{"formula": "BaSr2Y", "sg": "P4/mmm", "xc": "GGA-PBEsol", "remark": "without LO-TO splitting", "highest zone-center phonon frequency [cm-1]": 118}
{"formula": "TiAl", "sg": "Pnma", "xc": "r²SCAN", "unscreened plasma energy of free electrons [eV]": 2.30, "least unscreened plasma energy over polarisations [eV]": 2.06, "lowest plasmon [eV]": 16.85, "sunlight absorbed by an opaque piece [%]": 45, "daylight through a 10 nm film [%]": 20, "width of hyperbolic range [eV]": 0.00}